First-principles data

DFT-PBEsol predicts that Mn5CoNi in R3m (+1% biaxial strain in the (0001) plane) has a mean density of states in a window of roughly ±0.2 eV centred on EF of 1.456 states/eV per atom, an E_strain of 3.974 meV per atom and an average in-plane stress (tensile positive) of 5.946 GPa. r²SCANh gives LiSc2O3 in Cmcm a V/N of 10.2 Å³ per atom.